monoclinic Ti2P2As3I3 (#8) / PBE+D3(BJ) / volume of the unit cell: 486.0 Å³ / number of atoms in the cell: 20
orthorhombic CaNi2Al5 (#71) / r²SCAN / conventional cell volume: 266.2 Å³ / number of atoms in the cell: 16 / volume per atom: 16.64 Å³
tetragonal MgSn5O6 (#99) / MACE-MPA-0+D3(BJ) (machine-learned potential) / unit cell volume (Z = 1): 214.4 Å³
orthorhombic In2S3 (#60) / GGA-PBEsol / unit-cell volume (Z = 4): 424.9 Å³ / volume per atom: 21.24 Å³
tetragonal Sr2GdCu2RuO8 (#123) / r²SCAN / conventional cell volume: 170.4 Å³ / number of atoms in the cell: 14 / volume per atom: 12.17 Å³
Ce4AuN4Br3 (P4mm) / r²SCAN / unit cell volume: 243.6 Å³ / number of formula units Z: 1
Nd4MgIr (F-43m) / r²SCAN / cell volume (96 atoms): 2840 Å³
V2W2Mo3 (C2/m) / GGA-PBEsol / unit cell volume: 206.8 Å³ / number of formula units Z: 2 / volume per atom: 14.77 Å³
monoclinic FeAl31Bi16P16 (#5) / r2SCAN+rVV10 / unit cell volume: 3242 Å³ / number of formula units Z: 2
Ta2RuCo3Ni2 (Cmmm) / SevenNet-l3i5 (machine-learned potential) / volume of the unit cell: 203.6 Å³ / number of atoms in the cell: 16
SrHfTa2O8 (Cm) / GGA-PBEsol / unit-cell volume (Z = 2): 323.9 Å³
rock-salt BaO (Fm-3m) / SevenNet-0 (machine-learned potential) / volume of the unit cell: 176.2 Å³ / number of atoms in the cell: 8